Computed values

We ran hybrid DFT (HSE06) on CaInMgSe8Y3 (space group Pmn2_1) and found that its calculated electronic band gap is 2.83 eV.
When Fe2MgSc3 (space group P4/mmm) is calculated with DFT (r2SCAN), the calculated electronic band gap is 0.00 eV.
We ran hybrid DFT (HSE06) on AgCl8Na2Os (space group P2/m) and found that its calculated electronic band gap is 0.42 eV.
We ran DFT (r2SCAN) on ZnCr5Se8 (space group F-43m) and found that its calculated electronic band gap is 0.00 eV.